| Formula | Space group | Method | Result |
|---|---|---|---|
| CaLaZn3 | No. 63 | r2SCAN | magnitude of the La quadrupole coupling constant 10.3 MHz; La NQR frequency ν_NQR (highest line) 2.19 MHz |
| CaMgPt2P2 | No. 26 | r2SCAN | magnitude of the Mg quadrupole coupling constant 3.79 MHz; Mg NQR frequency ν_NQR (highest line) 1.08 MHz |